DFT results

With r2SCAN, we obtain for BiAlAsO₆ in P3̄1c, no. 163 a N_6s(E_F) of Bi in states/(eV·Bi atom) of 0.44, a N_6p(E_F) of Bi in states/(eV·Bi atom) of 0.019, a N_3p(E_F) of Al in states/(eV·Al atom) of 0.013, a N_4s(E_F) of As in states/(eV·As atom) of 0.006, a N_4p(E_F) of As in states/(eV·As atom) of 0.018 and a N_2p(E_F) of O in states/(eV·O atom) of 0.23. Calculations on Ba₂SnIn in Cm, no. 8 ([100] axis strained uniaxially by -1.5%) with PBEsol (remark: doubtful: it relaxed to a cell whose proportions differ from the given one's by over 8%) yield a density of electronic states g(E) within roughly 0.2 eV on either side of the Fermi level of 0.755 states/eV per atom, a mean magnitude of the group velocity on the Fermi surface of 3.313 10⁵ m/s, an elastic strain energy of 1.091 meV per atom and a tension-positive uniaxial stress of -0.492 GPa. With r2SCAN, against HSE06's band edges, we obtain for Na replacing Cd (Na_Cd) in CuCd₂GaTe₄ in I4̄2m, no. 121 a deepest defect level measured from the nearest band edge of 0.08 eV and a dopant acceptor ionization energy E_A − E_V of 0.08 eV. Calculations on Pd₂Cm₂O₇ in Fd3̄m, no. 227 with r2SCAN shifted to the HSE06 gap yield a zero-frequency electronic refractive index of 2.93, an ion-clamped dielectric constant of 8.56, an index of refraction n for 589 nm light of 3.42, a photon energy hν at the 1 per micron onset of direct absorption of 1.58 eV, a calculated absorption threshold measured from the band-gap energy of 0.05 eV and a photon energy hν at the 10 per micron onset of direct absorption of 2.00 eV. Calculations on hole carriers in C₁₆H₂₀FeN₁₄S₂ in P1̄, no. 2 with HSE06 with spin–orbit coupling (remark: The holes are so heavy that they may hop rather than move in bands, which the calculation assumes) yield a peak thermoelectric power factor per relaxation time at room temperature of 0.26 ×10¹⁰ W/(m K² s), a peak thermoelectric power factor per relaxation time at 600 K of 0.20 ×10¹⁰ W/(m K² s) and a peak thermoelectric power factor per relaxation time at 900 K of 0.16 ×10¹⁰ W/(m K² s). With r2SCAN, we obtain for LaMg₁₁Ag in C2/m, no. 12 a shear modulus μ of 31.2 GPa, a Young's modulus of 75.6 GPa, a Poisson coefficient of 0.21, a calculated density of 2.82 g/cc, a hydrostatic bulk modulus of 43.4 GPa and a universal anisotropy factor A_U of 0.22. Calculations on C₂H₂BrN₃Zn in P2₁/c, no. 14 with r2SCAN+rVV10 yield a compression modulus of 15 GPa. Calculations on Y5Si2Sb2 in Cmce with r2SCAN+rVV10 yield a reflectivity (450 nm) of 37 %, a reflectivity (550 nm) of 43 %, a reflectivity (633 nm) of 46 % and a reflectivity (650 nm) of 46 %.